Computed values

At the PET-OMAD-S (machine-learned potential) level, cubic perovskite cesium lead bromide shows a volume of the unit cell (Z = 1) of 202.6 Å³.
According to rigid-ion Morse (force field), GeO6Si2 in C2 has a unit-cell volume (18 atoms) of 247.3 Å³.
According to PBEsol, hexagonal yttrium orthoaluminate has a unit cell volume (10 atoms) of 116.7 Å³.
At the rVV10 level, AsS2 in C2/m shows a unit cell volume (Z = 4) of 278.6 Å³ and a volume per atom of 23.22 Å³.
At the r2SCAN level, GeSiSn2 in R3m shows a cell volume V (hexagonal axes, 12 atoms) of 335.3 Å³.
According to vdW-DF2, AgKO2 in Pmmm has a conventional cell volume (Z = 1) of 69.73 Å³ and a volume per atom of 17.43 Å³.
At the PET-MAD-S 1.6 (machine-learned potential) level, Al2GeSi in Cm shows a volume of the conventional unit cell of 138.2 Å³ and a number of atoms in the cell of 8.
At the PBE level, AlCu2Pt2 in I4/mmm shows a unit cell volume (10 atoms) of 137.5 Å³ and a volume per atom of 13.75 Å³.
At the HSE06+D3 level, zircon-type yttrium arsenate shows a unit cell volume of 307.4 Å³, a number of atoms in the cell of 24 and a volume per atom of 12.81 Å³.
At the LDA level, SSc2Te in P6_3/mmc shows a volume of the conventional unit cell (8 atoms) of 156.3 Å³ and a volume per atom of 19.54 Å³.
According to r2SCAN+U, ferric oxide in C2/c has a unit-cell volume of 874.4 Å³ and a number of formula units Z of 16.
At the r2SCAN level, Al2GaIn5P6Sb2 in Pm shows a unit cell volume (16 atoms) of 411.8 Å³.
According to r2SCAN, Mn2Fe2Ge in I4/mmm has a conventional cell volume (Z = 2) of 128.5 Å³.
According to PBE, wurtzite zinc sulfide has a cell volume V of 80.58 Å³ and a number of formula units Z of 2.
At the HSE06+D3 level, In2Sb4S9 in P-3c1 shows a unit-cell volume of 705.3 Å³ and a number of formula units Z of 2.
At the GFN1-xTB (tight binding) level, Ge7Sn in P3m1 shows a volume of the conventional unit cell of 201.7 Å³, a number of atoms in the cell of 8 and a volume per atom of 25.21 Å³.
At the r2SCAN+D3 level, pyrite-type ruthenium diselenide shows a unit cell volume (12 atoms) of 209.9 Å³.
According to PBEsol, SSe3Sn6Te2 in P3m1 has a cell volume (Z = 1) of 327.7 Å³.
According to PBEsol, MgHCl in P63/mmc has a unit cell volume (Z = 2) of 117.7 Å³ and a volume per atom of 19.62 Å³.
At the PET-OMAD-S (machine-learned potential) level, AgAsS in Pnma shows a volume of the unit cell of 273.6 Å³ and a number of formula units Z of 4.
According to PBEsol, BaMgCu in P-62m has a unit cell volume of 244.9 Å³ and a number of atoms in the cell of 9.
According to r2SCAN, HfZrTi2Ge8 in Pmm2 has a cell volume V of 204.6 Å³ and a number of atoms in the cell of 12.
At the LDA level, CaOS3Sb2 in Cm shows a unit cell volume (14 atoms) of 321.4 Å³ and a volume per atom of 22.96 Å³.
According to MACE-MPA-0 (machine-learned potential), Cu2GeLi4Sb in P-4m2 has a volume of the conventional unit cell of 116.7 Å³, a number of atoms in the cell of 8 and a volume per atom of 14.59 Å³.
At the rev-vdW-DF2 level, Ga2Li2SSeTe2 in P1 shows a unit cell volume of 207.0 Å³ and a number of formula units Z of 1.
At the SevenNet-l3i5 (machine-learned potential) level, Li2CaSi in P4/mmm shows a unit cell volume of 78.68 Å³ and a number of formula units Z of 1.
At the r2SCAN+rVV10 level, HfGe2O6 in C2/c shows a unit cell volume (Z = 4) of 497.9 Å³.
At the PET-OMAD-S (machine-learned potential) level, Ag2CaSeTe in P3m1 shows a cell volume of 121.4 Å³ and a number of formula units Z of 1.
According to PBEsol, F3NbO3Ta in R3m has a unit cell volume (hexagonal axes, 24 atoms) of 372.2 Å³.
According to r2SCAN+rVV10, LaPtH in Cmcm has a unit-cell volume (12 atoms) of 209.0 Å³ and a volume per atom of 17.42 Å³.
At the PBEsol level, AlGaIn2P4 in I-4 shows a volume of the unit cell (16 atoms) of 362.3 Å³.
According to LDA, hcp zinc has a unit cell volume of 25.93 Å³ and a number of atoms in the cell of 2.